At the r2SCAN level, niobium diphosphide (C2/m, #12) shows a percentage change in lattice constant a for a volume change of 1% of 0.27, an axial strain ε_b (%) at a volume strain of 1% of 0.43 and a Δc/c_0 in percent at a ΔV/V_0 of 1% of 0.32.